DFT results

- ScPd5Zn4 in P4/mmm, (110) surface, 9.0 Å slab: r2SCAN average nearest-neighbor distance ⟨d_NN⟩ 2.616 Å, vertical distance between the film's topmost and bottommost nuclei 7.311 Å, minimum distance between any two atoms 2.550 Å